Calculated properties

At the r2SCAN+U with independent particles and r2SCAN+U's gap, where absorption reaches 1 per μm level, mullite-type Bi2Fe4O9 (gap: own, wavelength: 700, thickness: 200) shows a photon energy at α = 1 × 10⁴ cm⁻¹ of 2.74 eV.